Calculated properties

ordered Rb₀.₅K₀.₅N₃ (space group I422) by ωB97X -> calculated band gap 10.18 eV
Au₈Si (space group I4/mmm) by DFT (r2SCAN) -> absorption cross section per unit volume of a small sphere in water from 400 to 700 nm 25 μm²/μm³, absorption cross section per unit volume of a small sphere in water from 700 to 1350 nm 2.3 μm²/μm³
K₂PdTeSe (space group Imm2) by hybrid DFT (HSE06) -> calculated smallest valence-to-conduction band separation at the same k-point 2.12 eV, calculated band gap in the presence of spin-orbit coupling 1.12 eV, calculated lowest direct energy gap with spin–orbit effects 2.02 eV
Mn₂PdPt (space group I4/mmm) by DFT (r2SCAN) -> bulk modulus 162 GPa
MgSn₂O₃ (space group Pnma), (001)-oriented surface by DFT (r2SCAN) -> specific surface energy 0.46 J m-2
BaPtAu₄ (space group Cmmm), under 2 GPa pressure by hybrid DFT (HSE06) -> calculated band gap 0.00 eV
Ti6GaN (space group R-3) by DFT (LDA) (remark: doubtful: it includes the strain energy of another functional's geometry) -> ΔHf -0.74 eV per atom
YCuS₂ (space group P3m1) by HSE06+BSE -> n at 589 nm including e–h interaction 3.091
GdTaO₄(001) [P2/c] grown on YScO₃(100) [Pnma] by r2SCAN+rVV10 with HSE06 band edges (remark: 4f levels left out) -> barrier height for holes going from the film to the substrate -0.77 eV, barrier height for electrons going from the substrate to the film -1.47 eV
AlNbN₂ (space group P6₃mc) by DFT (r2SCAN) -> shear modulus 124 GPa, E-modulus 321 GPa
Ba(IO₃)₂ (space group P2₁) by r2SCAN+rVV10 -> calculated smallest valence-to-conduction band separation at the same k-point 3.75 eV
BeCN2 (space group I-4m2) by DFT (r2SCAN) -> low-frequency dielectric constant 6.4
NbH₂/AlN(101̄0) Schottky contact by r2SCAN with HSE06 band edges (remark: this method failed its lab check) -> barrier height ΦBn 2.45 eV, barrier height ΦBp 3.15 eV
Al₀.₇₃Si₀.₂Ti₀.₀₇Ox glass by DFT (r2SCAN) (remark: a learned potential made the glass) -> calculated band gap Eg including band-tail states 3.181 eV
C₇H₅Cl₂NO (space group Cc) by r2SCAN+rVV10 -> ΔE_hull 268 meV/atom, cohesive energy 4.95 eV per atom, crystallographic density Dx 1.66 g/cc
La₂Pt₄Ga₃Sn (space group P4̄m2) by DFT (r2SCAN) -> CIE 1976 lightness 78, a* value 0.00, b* (CIELAB color) 9, chroma (C*ab) 9